DFT results

Calculations on Ga2ZnSr3 (Cmmm) with r²SCAN yield an orbital-resolved DOS at EF for Sr 4d (eV⁻¹ per Sr atom) of 0.50, an orbital-resolved DOS at EF for Zn 3d (eV⁻¹ per Zn atom) of 0.005, an orbital-resolved DOS at EF for Ga 4s (eV⁻¹ per Ga atom) of 0.031 and an orbital-resolved DOS at EF for Ga 4p (eV⁻¹ per Ga atom) of 0.73.
Calculations on a Co_Hf center in HfCa6O8 (Fm-3m) with r2SCAN with HSE06 band edges (remark: further charges may be stable) yield a charge-state transition level (+2/+1) referenced to the VBM of 0.35 eV, a charge-state transition level (+2/+1) under the CBM of 5.49 eV, a charge-state transition level (+1/0) referenced to the VBM of 1.24 eV, a charge-state transition level (+1/0) under the CBM of 4.61 eV, a charge-state transition level (0/-1) referenced to the VBM of 2.57 eV and a charge-state transition level (0/-1) under the CBM of 3.28 eV.
Calculations on orthorhombic PdSi (101) with an orthorhombic Ni3B (010) overlayer with r2SCAN+rVV10 yield a W_sep of 4.13 J/m2, a minimum distance across the interface d_min of 2.14 Å and a work function of Ni3B minus that of PdSi of 0.07 eV.
Calculations on Ga2AuY (Cmcm) with r²SCAN yield a modulus of elasticity in shear of 46.8 GPa, a Young's modulus of 121 GPa, a Poisson ratio of 0.30, a mass density of 9.26 g/cm3, a bulk modulus −V(∂P/∂V) of 99.5 GPa and a universal anisotropic index of 0.61.
With r²SCAN, we obtain for V12NiGa3 (Pmmm) a Fermi-level density of states of 1.08 per eV per atom.
With r²SCAN, we obtain for a Ti_i center in Ti–O glass (33.3 at.% Ti and 66.7 at.% O) (mean over sites) (remark: the same calculation in HSE06 failed its lab check; a learned potential made the glass) a charge-state transition level (+4/+3) referenced to the VBM of 2.47 eV, a charge-state transition level (+3/+2) referenced to the VBM of 2.75 eV, a charge-state transition level (+2/+1) referenced to the VBM of 2.74 eV, a charge-state transition level (+4/+2) referenced to the VBM of 2.61 eV and a charge-state transition level (+3/+1) referenced to the VBM of 2.74 eV.
With r²SCAN, we obtain for Sn3InY2 (Cmmm) a reflectivity (450 nm) of 58 %, a reflectivity (550 nm) of 57 %, a reflectivity (633 nm) of 59 % and a reflectivity (650 nm) of 60 %.
Calculations on amorphous Zr60La40 oxynitride with 30% N with r2SCAN+rVV10 (remark: a learned potential made the glass; this method failed its lab check; its conductivities tend to be low) yield an AF thermal conductivity at 300 K of 0.786 W/mK and a heat diffusivity at 300 K of 0.362 mm²/s.